* magnesium zinc sulfide MgZnS2 (I-42d): DFT (r2SCAN) total spin moment 0.00 μB/formula unit
* indium telluride In3Te4 (R-3m): rev-vdW-DF2 total magnetic moment 0.00 μB per formula unit
* Hf6BeBi2 (P-62m): DFT (r2SCAN) net moment m per formula unit 0.00 Bohr magnetons
* barium ruthenium tin oxide Ba2RuSnO6 (P4/mmm): SCAN (remark: doubtful: the run may have ended in a false, metastable or unconverged electronic or spin state) total spin moment per formula unit 0.00 μB
* Fe-Rh-Pd-Al compound FeRhPdAl (Pmmm): DFT (LDA) (remark: not the ground state) total magnetic moment 3.35 μB per formula unit
* Co2MnO5(OH) (Pmn2_1): DFT (r2SCAN) net moment m per formula unit 2.01 Bohr magnetons
* BiAl(BO3)2 (R-3): DFT (r2SCAN) total spin moment 0.00 μB per formula unit
* K2GeTe5 (I4/mcm): r2SCAN+rVV10 net moment per formula unit 0.00 μB
* samarium oxide Sm2O3 (C2/m): DFT (r2SCAN) (remark: 4f moments left out) magnetic moment 0.00 μB/formula unit
* Zn2(NH2)F3 (Cmcm): DFT (r2SCAN) total magnetic moment per formula unit 0.00 μB
* Al-Co compound AlCo2 (Fd-3m): DFT-PBE (remark: another spin order may be lower) magnetic moment 2.41 μB/formula unit
* Ta-Cr compound Ta7Cr (R-3m): DFT (r2SCAN) magnetic moment per formula unit 0.00 μB
* Rb4SrNi3F12 (R-3m): PBE+U (remark: another spin order may be lower) total spin moment per formula unit 6.0 μB
* NaBiFeNbO6 (R3): r2SCAN+U net moment 0.00 μB/formula unit
* Au5SbS4 (P4/mmm): r2SCAN+rVV10 net moment per formula unit 0.00 μB
* sodium lutetium selenide NaLuSe2 (R-3m): HSEsol net magnetic moment 0.00 μB per formula unit
* cadmium zirconium fluoride CdZrF6 (Fm-3m): DFT (r2SCAN) net magnetic moment 0.00 μB per formula unit
* Ba2MnZn2As2O2 (I4/mmm): r2SCAN+rVV10 (remark: other calculations of this phase find no net moment) net moment 4.9 μB/formula unit
* strontium chromium molybdenum oxide SrCrMoO7 (C2/m): DFT (r2SCAN) net magnetic moment 0.00 μB/formula unit
* Mn-Fe-Pd-Zn compound Mn2Fe2PdZn (P4/nmm): DFT (r2SCAN) magnetic moment 0.00 μB per formula unit
* copper vanadium fluoride CuVF6 (P-1): DFT (r2SCAN) net magnetisation 0.00 μB per formula unit
* barium manganese germanide BaMnGe2 (I4/mmm): DFT-PBEsol total spin moment 0.00 μB/formula unit
* Ta-Ga-Co compound TaGaCo2 (I4/mmm): DFT-PBEsol (remark: another spin order may be lower) total magnetic moment 1.93 μB per formula unit
* sodium gadolinium osmium silicide NaGdOs3Si3 (P4/nmm): DFT (r2SCAN) (remark: the magnetic order is undecided) total magnetic moment 7.0 μB per formula unit